γ-Ca2GeO4, conduction-band electrons
functional: r2SCAN with spin–orbit coupling
absolute Seebeck coefficient S(T = 600 K) at doping level N = 1e+18 cm⁻³: -486 uV/K
absolute Seebeck coefficient S(T = 600 K) at doping level N = 1e+19 cm⁻³: -291 uV/K
absolute Seebeck coefficient S(T = 600 K) at doping level N = 1e+20 cm⁻³: -120 uV/K

Be5Pt [F-43m]
functional: r2SCAN
lowest ω_opt(Γ) (< 0 if imaginary): 284.2 cm^-1
direction-averaged lattice contribution to the thermal conductivity at 300 K: 19.70 W/mK
mean κ_lat of the monoisotopic crystal at T = 300 K: 19.94 W/mK

Ba4GdCo3O12 [Cm]
functional: r2SCAN+U
Curie–Weiss θ: -21 K

In2SbAs [P-4m2], single copper impurity atom
functional: r2SCAN+rVV10
remark: it replaces In; with a chemical potential of -0.4 eV for the replaced atom
enthalpy of solution from the pure element: 1.21 eV

GaSb(001) with a Zr5Si3 overlayer
functional: r2SCAN
interface energy E_int: 0.42 J m-2

Ta5Rh (010) [Cmmm], 20.3 Å slab
functional: HSE06
mean density of states in a window of roughly ±0.2 eV centred on EF: 0.637 states/eV per atom

Ge3O4 [P42/mbc], oxygen vacancy, on the 8g position, fractional coordinates 0.33, 0.83, 0.25
functional: r2SCAN with HSE06 band edges
remark: further charges may be stable
zero-phonon line (ZPL) for electron capture at q = +1: 2.07 eV
relaxation energy for electron capture in charge state +1: 0.94 eV
⟨ħω⟩ (e⁻ capture, initial q = +1): 35 meV
S (Huang–Rhys, lower bound) for e⁻ capture at q = +1: 26.5
classical nonradiative multiphonon (NMP) barrier for electron capture in charge state +1: 0.34 eV
PL peak position for radiative electron capture by the +1 charge state: 1.13 eV

AgZn2AlTe4 [I-42m], hydrogen interstitial, at the chemical potential limit most favorable to the defect
functional: r2SCAN+rVV10 with HSE06 band edges
midgap formation energy: 1.86 eV

Ba5Y8Zn4O21 [I4/m]
functional: r2SCAN
cV(298 K): 0.400 J g⁻¹ K⁻¹

Sr2Si5N8 [Pmn21]
functional: r2SCAN
index of refraction for a-polarized light: 2.058
nb: 2.078
refractive index for polarisation parallel to the c-axis: 2.060

HfRhBi [F-43m]
functional: r2SCAN with spin–orbit coupling
remark: The undoped crystal's own electrons and holes change the coefficient by 10 μV/K or more up to 10¹⁸ per cm³ at 600 K and up to 10¹⁹ at 900 K, and the second set's often at heavier doping and lower temperature too. Those values hang on the gap, and on giving electrons and holes the same relaxation time. HSE06 gives these bands a gap of 0.76 eV
undoped electrical conductivity over relaxation time at 300 K: 3.6e-05 ×10¹⁸ per Ω m s
undoped electrical conductivity over relaxation time at 600 K: 0.019 ×10¹⁸ per Ω m s
undoped electrical conductivity over relaxation time at 900 K: 0.20 ×10¹⁸ per Ω m s

Y4ZrAs5 [I4/m]
functional: r2SCAN
Vzz at the Y nucleus: 1.45 ×10²¹ V/m²
EFG asymmetry parameter η at the Y site: 0.19
Vzz at the Zr nucleus: 4.16 ×10²¹ V/m²
EFG asymmetry parameter η at the Zr site: 0.00
magnitude of CQ(Zr): 17.7 MHz
highest Zr NQR frequency: 5.31 MHz

NiIrF6 [P-31c]
functional: r2SCAN+U
Ni spin moment magnitude (with SOC): 1.76 μB

Pb2TeO5 [C2/c], conduction-band electrons
functional: HSE06 with spin–orbit coupling
absolute Seebeck coefficient S(T = 600 K) at doping level N = 1e+18 cm⁻³: -546 uV/K
absolute Seebeck coefficient S(T = 600 K) at doping level N = 1e+19 cm⁻³: -349 uV/K
absolute Seebeck coefficient S(T = 600 K) at doping level N = 1e+20 cm⁻³: -168 uV/K
absolute Seebeck coefficient S(T = 600 K) at doping level N = 1e+21 cm⁻³: -69 uV/K

CrPt6Sn [P4/mmm]
functional: r2SCAN
volume: 15.6 Å3/atom

Hf3ZrSe3Te5 [P3m1], at a pressure of 3 GPa
functional: LDA
mean density of states in a window of roughly ±0.4 eV centred on EF: 0.270 states/eV per atom

Y4PdGa12 [Im-3m]
functional: r2SCAN
average Bader volume of Y: 15.6 Å3
average Bader volume of Pd: 20.9 Å3
average Bader volume of Ga: 19.4 Å3

La2YScSb4 [P2/m]
functional: r2SCAN+rVV10
Sb 5s orbital occupancy per atom: 1.5
mean energy of the filled antimony 5s states measured from the Fermi level: -8.80 eV
Sb 5p orbital occupancy per atom: 3.8
mean energy of the filled antimony 5p states measured from the Fermi level: -1.99 eV

BaZn5 [Pnma]
functional: r2SCAN
Zn–Zn nearest-neighbor distance: 2.55 Å
Ba–Zn nearest-neighbor distance: 3.36 Å

Ca2PdAg [P21/m]
functional: r2SCAN
real part of the dielectric constant at a wavelength of 633 nm: -10
ε2 at 633 nm: 12

α-Ta2C, shear strain of +3.6% between the [11-20] and [1-100] directions
functional: HISS
remark: doubtful
⟨vF⟩: 5.324 10⁵ m/s

Sr3Ga2GeSi [Imm2]
functional: r2SCAN
Ge 4p orbital occupancy per atom: 3.7
mean energy of the filled germanium 4p states measured from the Fermi level: -2.08 eV
Si 3p orbital occupancy per atom: 3.6
mean energy of the filled silicon 3p states measured from the Fermi level: -2.12 eV

Ti6IrGa [Pm-3]
functional: PBEsol
B0: 148 GPa

CS2 [P42/mnm]
functional: HISS
calculated E_gap: 4.43 eV